| Compound | Symmetry | Functional | Mean Bader effective charge QB of Y [e] | Mean Bader effective charge QB of Pd [e] | Mean Bader effective charge QB of Al [e] |
|---|---|---|---|---|---|
| tetragonal Al8PdY2 | P4/mmm | r2SCAN meta-GGA | 1.28 | -3.78 | 0.15 |